Calculated properties

Q: What does r²SCAN give for Hf2RuPdBi2 (I-42d)?
A: The conduction-band density-of-states effective mass is 0.14 m_e, the conduction band effective density of states N$_{c}$ at 300 K is 1.3e+18 per cm³, the energy offset of the second conduction band from the first is 0.56 eV, the effective mass of holes is 0.45 m_e, the hole density-of-states effective mass is 1.1 m_e and the effective density of states at the valence band edge at 300 K is 2.9e+19 per cm³.

Task: estimate the r2SCAN+U result for CuFeAlO4 (P21).
Answer: B/G 3.72, v$_{l}$ 7.34 km/s, speed of sound (transverse waves) 3.27 km/s, average acoustic velocity 3.69 km/s, Debye temperature 511 K and κ$_{L}$,min 1.7 W m-1 K-1

Task: estimate the r²SCAN result for Ga$_{2}$Pt$_{2}$MgCa (P-3m1, no. 164).
Answer: bandwidth of hyperbolic dispersion 0.00 eV and absorptive part ε$_{2}$ of the interband dielectric function averaged from 800 to 2500 nm 17

Q: What does MACE-MPA-0 (machine-learned potential) give for Sc$_{3}$BiO$_{6}$ (R-3, no. 148) (remark: without LO-TO splitting)?
A: The ω$_{max}$(Γ) is 586 cm-1.

Task: estimate the r²SCAN result for Pt7BiSb2 (I4/mmm).
Answer: mean Pt Bader volume 19.6 Å³, mean Bi Bader volume 17.0 Å³ and mean Sb Bader volume 16.5 Å³

Task: estimate the r2SCAN+rVV10 result for MnS$_{6}$F$_{2}$ (C2/m, no. 12) (remark: not the ground state).
Answer: formation energy from the elements -0.9 eV per atom

Q: What does r²SCAN give for Rh$_{3}$MnV$_{2}$ (Cmmm, no. 65) (remark: metallic, and in good metals electrons carry most of the heat)?
A: The B/G is 2.04, the v$_{l}$ is 5.96 km/s, the speed of sound (transverse waves) is 3.24 km/s, the average acoustic velocity is 3.62 km/s, the Debye temperature is 451 K and the κ$_{L}$,min is 1.2 W m-1 K-1.

Task: estimate the PBEsol result for Ni$_{3}$MgB (Pm-3m, no. 221).
Answer: density of states within about 0.2 eV of the Fermi energy 0.749 states/eV per atom, ħω_p (directional average) 3.954 eV and bulk resistivity × MFP, directional mean 9.223 10⁻¹⁶ Ω m²

Q: What does HSE06 give for Ag3BiSe4 (C2/m)?
A: The mean atomic volume is 24 Å³ per atom.

Task: estimate the r²SCAN result for In$_{2}$AgBa$_{6}$N (P2$_{1}$/c, no. 14).
Answer: electric field gradient (EFG) V$_{zz}$ at silver nuclei 1.89 ×10²¹ V/m², asymmetry parameter of the electric field gradient at Ag 0.45, electric field gradient (EFG) V$_{zz}$ at indium nuclei -3.02 ×10²¹ V/m², asymmetry parameter of the electric field gradient at In 0.92, magnitude of the In quadrupole coupling constant 56.3 MHz and highest nuclear quadrupole resonance frequency of indium 8.71 MHz

Task: estimate the r²SCAN result for BiPd$_{2}$Ba$_{5}$ (I4/mcm, no. 140).
Answer: shear modulus μ 9.5 GPa, E-modulus 25.1 GPa, Poisson's ratio 0.33, crystal density 6.02 g cm⁻³, K 23.8 GPa and elastic anisotropy (universal index) 0.10

Task: estimate the r²SCAN result for La2Au2Zn15 (R-3m).
Answer: interband contribution to ε$_{2}$ at 0.5 eV 116, interband contribution to ε$_{2}$ at 0.75 eV 65, interband contribution to ε$_{2}$ at 1 eV 56, interband contribution to ε$_{2}$ at 1.25 eV 40, interband contribution to ε$_{2}$ at 1.5 eV 35 and interband contribution to ε$_{2}$ at 2 eV 27